Computed values

With r2SCAN meta-GGA, we obtain for FePd5Au6 (Immm) a total magnetic moment of 4.15 μB per formula unit.

Calculations on RuCo (#156) with r2SCAN meta-GGA (remark: another spin order may be lower) yield a total magnetic moment of 1.65 μB per formula unit.

With HSE06 hybrid DFT, we obtain for La$_{3}$IrO$_{7}$ (#63) (remark: other calculations of this phase find no net moment) a total magnetic moment of 2.00 μB per formula unit.

Calculations on W$_{3}$CrFe$_{8}$ (#156) with r2SCAN meta-GGA (remark: another spin order may be lower) yield a total magnetic moment of 20.84 μB per formula unit.

With r2SCAN meta-GGA, we obtain for MoBO3 (R-3c) a total magnetic moment of 0.00 μB per formula unit.

With r2SCAN+rVV10, we obtain for RbMgRuBr$_{6}$ (#149) a total magnetic moment of 1.00 μB per formula unit.

Calculations on CsVSSe2 (P-1) with HSE12 (remark: other calculations of this phase find no net moment) yield a total magnetic moment of 1.0 μB per formula unit.

With r2SCAN meta-GGA, we obtain for LuBN$_{2}$ (#4) a total magnetic moment of 0.00 μB per formula unit.

Calculations on Ag$_{3}$Co$_{2}$F$_{7}$ (#44) with r2SCAN+U yield a total magnetic moment of 0.00 μB per formula unit.

Calculations on Y$_{2}$PtSi (#38) with r2SCAN meta-GGA yield a total magnetic moment of 0.00 μB per formula unit.

Calculations on ilmenite-type NaNbO$_{3}$ (#148) with HSE06+D3 yield a total magnetic moment of 0.00 μB per formula unit.

With r2SCAN meta-GGA, we obtain for Fe$_{2}$MnSi (#216) a total magnetic moment of 8.02 μB per formula unit.